Computed values

Ba₂YNbO₆ (I4/m) | r²SCAN | conventional cell volume: 301.8 Å³ | number of formula units Z: 2
PbLa₂Bi₉O₂Se₇ (Cm) | r²SCAN | unit cell volume (Z = 2): 1252 Å³
NiPdTl₁₂ (I4/mmm) | vdW-DF3-opt2 | unit cell volume (Z = 2): 758.9 Å³
Mn₂MoO₆ (P1̄) | HSE06 | conventional cell volume: 201.8 Å³ | number of formula units Z: 2 | volume per atom: 11.21 Å³
Sc₃ZrO (Cm) | MACE-MPA-0 (machine-learned potential) | volume of the conventional unit cell (Z = 4): 384.8 Å³
ThAu₂Sn (P6₃/mmc) | r²SCAN | unit cell volume: 187.1 Å³ | number of formula units Z: 2
ordered In₀.₅Ga₀.₅P₀.₅As₀.₅ (I2₁2₁2₁) | PBE | unit cell volume (16 atoms): 405.9 Å³
HfTiSe3 (P21/m) | SevenNet-l3i5 (machine-learned potential) | volume of the conventional unit cell (10 atoms): 216.9 Å³
Sr2NiSi3 (Pmm2) | WC | unit cell volume: 130.5 Å³ | number of formula units Z: 1
TiMo3S8 (P-6m2) | GFN1-xTB (tight binding) (remark: doubtful: it relaxed to a cell whose proportions differ from the given one's by over 8%) | unit cell volume: 213.5 Å³ | number of atoms in the cell: 12
Cd₂LiGe (F4̄3m) | PBEsol | unit cell volume (16 atoms): 304.5 Å³
Nb4N2PAs (P-6m2) | HSE06 | unit-cell volume: 108.5 Å³ | number of atoms in the cell: 8
α-CsPbBr₃ | PBEsol | unit cell volume (Z = 1): 203.0 Å³
KGa₂I₃Br₄ (P1) | r2SCAN+rVV10 | cell volume (Z = 1): 361.1 Å³
ordered GaSe₀.₅S₀.₅ (P6̄m2) | PBE+D4 | cell volume V (8 atoms): 180.1 Å³ | volume per atom: 22.51 Å³
KLiSi₂O₅ (P2₁) | r²SCAN | unit cell volume: 240.3 Å³ | number of atoms in the cell: 18
ScPd₈ (I4/mmm) | r²SCAN | unit cell volume (18 atoms): 274.5 Å³ | volume per atom: 15.25 Å³
RbI₂ (I4/mmm) | HSE06 | unit cell volume: 656.1 Å³ | number of formula units Z: 4 | volume per atom: 54.67 Å³
KCaF₃ (Pm3̄m) | PBE+D3 (remark: doubtful) | cell volume V (5 atoms): 82.36 Å³
BiSbTe₂Se (R3m) | PET-OMat-S+D3(BJ) (machine-learned potential) | unit cell volume (hexagonal axes, Z = 3): 465.8 Å³
Mn₃AuZn₂ (Cmmm) | r²SCAN | cell volume V: 180.3 Å³ | number of formula units Z: 2
MoB (P6̄m2) | LDA | unit cell volume: 21.82 Å³ | number of atoms in the cell: 2
SrPbSe₂ (P4/mmm) | PET-OMat-S (machine-learned potential) | unit cell volume (4 atoms): 122.6 Å³
Au₃In (I4/mmm) | optB86b-vdW | unit-cell volume (8 atoms): 147.4 Å³
CaTi₂Ga₄ (I4/mmm) | PBE | unit cell volume (14 atoms): 253.4 Å³ | volume per atom: 18.10 Å³
Zn₉Ti₃V₄N₁₆ (P4̄) | r²SCAN | unit cell volume: 371.2 Å³ | number of formula units Z: 1
K₆MgBr₆Cl₂ (Fm3̄m) | r²SCAN | cell volume V: 2123 Å³ | number of atoms in the cell: 60 | volume per atom: 35.38 Å³
Pa₄OsRh₃ (Pmm2) | r²SCAN | cell volume (8 atoms): 169.5 Å³ | volume per atom: 21.19 Å³
Cd₆S₃Se₂Te (P31m) | PET-OMat-S (machine-learned potential) | cell volume: 347.7 Å³ | number of atoms in the cell: 12
ordered Cu₂ZrSe₁.₅S₁.₅ (Cm) | r²SCAN | unit cell volume: 483.8 Å³ | number of atoms in the cell: 24 | volume per atom: 20.16 Å³
InGaAl6N8 (C2/m) | PBEsol | unit cell volume (32 atoms): 289.6 Å³
Cs₃As (P6₃cm) | LAK | unit cell volume (24 atoms): 1176 Å³ | volume per atom: 48.98 Å³